Calculated properties

Within r2SCAN, ordered CsNa0.25Li0.75Se (space group I-42m, #121) is found to have an average ε∞ of 3.959, an isotropically averaged refractive index n(λ → ∞) of 1.990 and a birefringence (ne − no) of -0.045. Lu2Sc2InN5 (space group R3m, #160) was studied in PBEsol (remark: doubtful), where its average ε∞ equals 10.99, its average κL at 300 K equals 9.817 W m⁻¹ K⁻¹, its κph(300 K) perpendicular to the c axis equals 12.04 W m⁻¹ K⁻¹, its lattice thermal conductivity κL along c at 300 K equals 5.377 W m⁻¹ K⁻¹, its average lattice thermal conductivity of the isotopically pure crystal at 300 K equals 9.824 W m⁻¹ K⁻¹ and its isotropically averaged refractive index n(λ → ∞) equals 3.316. YScNb2O8 (space group P2, #3) was studied in r²SCAN+D3(BJ), where its average ε∞ equals 4.839 and its isotropically averaged refractive index n(λ → ∞) equals 2.200. GaAl2BP4 (space group R3m, #160) ((0001)-plane biaxial strain: +2.4%) was studied in PBEsol (remark: doubtful), where its average ε∞ equals 9.926 and its isotropically averaged refractive index n(λ → ∞) equals 3.151.